First-principles data

Formula, Symmetry, Case, Theory, Result
AlSrF6, Fm-3m, -, PBEsol, minimum optical phonon frequency ω_min at the Γ point (imaginary modes negative) 34.34 1/cm
Zn6CuZr2, P6/mmm, -, SG4, minimum optical phonon frequency ω_min at the Γ point (imaginary modes negative) 64.39 1/cm
RbZnAuS2, Cmme, -, PBEsol, "minimum optical phonon frequency ω_min at the Γ point (imaginary modes negative) 39.35 1/cm; ε_∞ (isotropic average) 5.677; n_avg (long-wavelength limit, mean over directions) 2.383"
Cu2B2S3Se, C2, -2% biaxial strain in the (001) plane, r2SCAN, "minimum optical phonon frequency ω_min at the Γ point (imaginary modes negative) 84.48 1/cm; ε_∞ (isotropic average) 8.181; n_avg (long-wavelength limit, mean over directions) 2.860"
Ca3Cu2Zn2P4, P-3m1, -4.5% uniaxial strain along [0001], r2SCAN, minimum optical phonon frequency ω_min at the Γ point (imaginary modes negative) 64.13 1/cm
CuPdLa2Ge2, P-6m2, +1.6% [1-100] uniaxial strain, r2SCAN, minimum optical phonon frequency ω_min at the Γ point (imaginary modes negative) 39.09 1/cm
AuPd5, P4/mmm, -, PET-OMAD-S (machine-learned potential), minimum optical phonon frequency ω_min at the Γ point (imaginary modes negative) 59.85 1/cm
HfCaNa2Te4, P2/m, at p = 4 GPa, HSE06, minimum optical phonon frequency ω_min at the Γ point (imaginary modes negative) 48.84 1/cm
AgBaN, C2/c, -, PET-OMat-S (machine-learned potential), minimum optical phonon frequency ω_min at the Γ point (imaginary modes negative) -53.02 1/cm
GaInBP3, P6_3mc, under biaxial strain of -2% in the (0001) plane, PBEsol, minimum optical phonon frequency ω_min at the Γ point (imaginary modes negative) 37.41 1/cm
Zn2Y3Si, P4/mmm, -, SevenNet-0 (machine-learned potential), minimum optical phonon frequency ω_min at the Γ point (imaginary modes negative) 62.53 1/cm
HgLi2Br4, P-42m, -, PBEsol, "minimum optical phonon frequency ω_min at the Γ point (imaginary modes negative) 34.14 1/cm; ε_∞ (isotropic average) 3.704; n_avg (long-wavelength limit, mean over directions) 1.925; optical anisotropy Δn (n_e − n_o) 0.006"